Simulation summary

Crystal; Symmetry; System; Theory; Remark; Result
SrY5; Amm2, No. 38; -; DFT-r2SCAN; -; "elastic stiffness constant C44 21.1 GPa; elastic stiffness constant C55 21.3 GPa; elastic stiffness constant C66 21.7 GPa"
As2CdP2Sn2Zn; C2, No. 5; +3% uniaxial deformation along [001], cell otherwise fixed; DFT-r2SCAN; -; lowest zone-center optical phonon frequency (negative if imaginary) 63.67 cm^-1
NaNi(SO4)F·2H2O; P21/m, No. 11; -; r2SCAN+U; -; "hull distance 0.0 meV per atom; D_calc 2.90 g/cm³"
LiY(BH4)4; P-42m; -; DFT-r2SCAN; signs depend on the cell's orientation; SHG coefficient d14 1.34 pm/V
FePd12Pt3; P4/mmm, No. 123; at a pressure of 10 GPa; EAM (force field); -; cell volume per atom 13.9 Å^3/atom
AlNNa3O9P3; P213, No. 198; -; r2SCAN shifted to the HSE06 gap; -; "zero-frequency electronic refractive index 1.58; electronic part of the relative permittivity (εel) 2.50; refractive index at 589 nm 1.59; Abbe number 79; threshold energy for direct absorption of 1 per micrometer 7.92 eV; theoretical absorption onset energy minus bandgap 1.00 eV"
CdMg2Se5Zn2; Imm2, No. 44; -; r2SCAN+rVV10 and r2SCAN; -; "elastic stiffness constant C44 28.9 GPa; elastic stiffness constant C55 28.4 GPa; elastic stiffness constant C66 11.3 GPa"
Al2Mo3W3; R32, No. 155; neutral antisite aluminum on the molybdenum sublattice (Al_Mo), 32-atom cell, chemical potentials of the pure elements; rSCAN; doubtful: it includes the strain energy of another functional's geometry; E_form 1.02 eV
CdSe2TeZn2; P3m1, No. 156; -; SevenNet-l3i5 (machine-learned potential); without LO-TO splitting; highest-frequency Γ mode without LO–TO splitting 207 cm^-1
Bi3SbSe6; P21/m, No. 11; -; r2SCAN and r2SCAN+rVV10; -; "electronic part of the relative permittivity (εel) 14.5; ε0 − ε∞ 41.9; refractive index (RI) 3.81; birefringence 0.698; below-bandgap Fresnel reflectance 0.342; αel 57.2 Å³ per formula unit"
(10-10)-oriented GeNi2Zn2 surface; P-3m1, No. 164; t_film = 13.6 Å; PBEsol+DMFT; -; "largest screened d-shell local moment in the paramagnetic phase 0.055 μB; instantaneous d-shell moment (maximum over sites) 0.934 μB; quasiparticle mass enhancement factor m*/mb 1.178"
Mg2SiGeAs4; I-4; -; DFT-r2SCAN; -; ΔHf -0.40 eV per atom